Compound & Space group & Theory & Computed band-gap energy [eV] \\
\hline
TiGe$_{23}$N$_{32}$ & P$\bar{4}$3m & r2SCANh & 3.3 \\
YCl$_{3}$ & C2/m & r2SCAN0 & 7.3 \\
AuRh$_{3}$Ca$_{2}$ & R$\bar{3}$m & HSE & 0.0 \\
Ga$_{2}$Cu$_{4}$Ti$_{3}$ & C2/m & r²SCAN & 0.0 \\
Ru3CoRh2Al6 & Cmmm & HSE & 0.0 \\
ordered Tl$_{2}$CSe$_{0.5}$S$_{2.5}$ & C2 & r2SCANh & 2.5 \\
K$_{2}$H$_{2}$Po & C2/c & r2SCAN+rVV10 & 3.3 \\
ordered In$_{0.6}$Ga$_{0.4}$As$_{0.2}$Sb$_{0.8}$ & R3m & PBEsol0+SOC & 0.5 \\